At the r2SCAN level, AuRhF6 (space group R-3, #148) shows a Cv(50 K) of 36.8 J/(mol K), a Cv(100 K) of 84.0 J/(mol K), a Cv(200 K) of 142.4 J/(mol K), a Cv(298 K) of 168.0 J/(mol K), a Cv(600 K) of 190.4 J/(mol K) and a Cv(1000 K) of 196.0 J/(mol K).
According to r2SCAN, LiVO2(TeO3) (space group P212121) has a Cv(50 K) of 24.8 J/(mol K), a Cv(100 K) of 64.0 J/(mol K), a Cv(200 K) of 118.4 J/(mol K), a Cv(298 K) of 148.0 J/(mol K), a Cv(600 K) of 182.4 J/(mol K) and a Cv(1000 K) of 192.8 J/(mol K).